Rb₂NaNF₆ [Fm3̄m, no. 225] was studied in r2SCAN+rVV10, where its cell volume (40 atoms) equals 545.7 Å³ and its volume per atom equals 13.64 Å³.

Within PBE+U, pyrochlore Lu₂Mn₂O₇ is found to have a unit cell volume (88 atoms) of 965.4 Å³ and a volume per atom of 10.97 Å³.